{"compound": "CuScZrS4", "space_group": "Imma, no. 74", "system": "calculated at 600 K", "method": "r2SCAN", "lattice thermal conductivity (a) [W/(m K)]": 2.7, "lattice thermal conductivity (b) [W/(m K)]": 2.5, "lattice thermal conductivity (c) [W/(m K)]": 2.4}